K₃Pr₂DyTe₆ in C2/m, monoclinic / r2SCAN+rVV10 / average partial charge on potassium by Bader partitioning 0.79 e / average partial charge on praseodymium by Bader partitioning 1.79 e / average partial charge on dysprosium by Bader partitioning 1.80 e / average partial charge on tellurium by Bader partitioning -1.29 e
ScSi contact on Si(100) / DFT (r2SCAN) / interface energy 1.07 J m⁻²
wurtzite aluminium antimonide in P6₃mc, hexagonal, (101̄0)-oriented surface, terminated by AlSb over AlSb, from the bulk band edges / hybrid DFT (HSE06) / surface ionization potential 5.11 eV; vs measured: AlSb (phase not stated): surface ionisation energy 5.22 eV (photothreshold)
LiCaMgSiN₃ in C2/m, monoclinic / DFT (r2SCAN) / bulk modulus divided by modulus of rigidity 1.53 / longitudinal sound velocity 8.44 km s⁻¹ / transverse sound velocity 4.99 km s⁻¹ / average acoustic velocity 5.53 km s⁻¹ / Debye temperature (ΘD) 728 K / minimal lattice thermal conductivity (k_min) 2.0 W/(m·K)
Sb₂Te₂S in Pnma, orthorhombic / r2SCAN+rVV10 shifted to the HSE06 gap / long-wavelength refractive index 6.61 / electronic contribution to the dielectric constant 43.7 / optical constant n at 589 nm 4.06 / long-wavelength birefringence 5.656 / birefringence value (Δn) at λ = 589 nm 3.358 / absorption threshold for vertical transitions at α = 1 μm⁻¹ 0.45 eV
ZrCoNi in Imma, orthorhombic / DFT (r2SCAN) / ħω_p 2.30 eV / r.m.s. Fermi speed 1.81 ×10⁵ m/s / ρλ 18.1 ×10⁻¹⁶ Ω m² / ωp,min 2.18 eV / plasma frequency along the direction where it is highest 2.42 eV / ρλ product along the best axis 16.4 ×10⁻¹⁶ Ω m²
MgScAlTe₄ in I4̄, tetragonal, uniaxial strain ∥ [110]: +0.5% / GLLB-SC (remark: doubtful) / hole effective mass (harmonic mean over directions) 1.035 m0
Ta₂VO₆ in P4₂/mnm, tetragonal, (001)-oriented surface, terminated by a half layer of VO₂ over TaO₂, from the bulk band edges / r2SCAN+U / conduction band minimum below the vacuum level 3.39 eV
Cs2Au in P-3m1 / r2SCAN+rVV10 / energy per unit area required to peel a layer from the bulk 14.6 meV Å⁻² / exfoliation energy excluding the vdW contribution 11.0 meV Å⁻²
La₅YSn₃ in P6₃/mcm, hexagonal / DFT (r2SCAN) / partial DOS of La 5d states at EF per eV and La atom 0.70 / partial DOS of La 4f states at EF per eV and La atom 0.088 / partial DOS of Y 4d states at EF per eV and Y atom 1.14 / partial DOS of Sn 5s states at EF per eV and Sn atom 0.017 / partial DOS of Sn 5p states at EF per eV and Sn atom 0.17
Ba₈IrPt₂Au in Cmmm, orthorhombic / DFT (r2SCAN) / position of the reflectivity dip 440 nm / reflectivity at the bottom of the spectral dip 24 %
CaGe₄O₉ in C2, monoclinic, Ge on the Ca site, in the growth limit that most favours this defect / r2SCAN with HSE06 band edges / formation energy ΔEf with the Fermi level at the center of the bandgap 1.41 eV
BiO₂(100) [C2/c] covered by Pt(110) [Fm3̄m] / r2SCAN+rVV10 with HSE06 band edges (remark: this method failed a lab check: a barrier's change between two metals on one substrate) / Ec − EF at the interface 0.921 eV / EF − Ev at the interface 1.39 eV
Li₂Cu₂Br₅ in P1̄, triclinic / hybrid DFT (HSE06) / computed lowest direct bandgap 0.75 eV
Mn₂NbAl in P4/mmm, tetragonal / DFT (r2SCAN) / real part of the dielectric function at 633 nm 4.4 / imaginary part of the dielectric function at 633 nm 19
strontium tin oxide (SrSnO₃) in Imma, orthorhombic, pressurized to 5 GPa / hybrid DFT (HSE06) / lattice parameter a 5.659 angstrom / b 7.966 angstrom / c-axis length 5.712 angstrom / mass per unit volume 6.561 g/cc / mean distance to the closest neighbouring atom 2.123 angstrom / distance from oxygen to the closest atom in its first coordination shell 2.036 angstrom; vs measured: SrSnO3 (perovskite, Pnma) at ambient pressure: density 6.434 g/cm³ (from unit-cell volume)